First-principles data

When ordered Cs0.5Na0.5Ge (space group No. 14) is calculated with r2SCAN shifted to the HSE06 gap, the RI (long-wavelength limit) is 2.92, the electronic dielectric constant is 8.51, the real refractive index (589 nm) is 4.15, the zero-frequency electronic birefringence Δn(0) is 0.078, the 589 nm birefringence is 0.439 and the photon energy at which the direct absorption coefficient reaches 1 μm⁻¹ is 1.81 eV.
When MnBiSr2S5 (space group No. 36) is calculated with r2SCAN, the Néel temperature TN is 81 K, the mean-field estimate of the ordering temperature is 206 K, the TCW is -52 K, the magnon band width is 34 meV and the highest magnon speed is 13 km s⁻¹.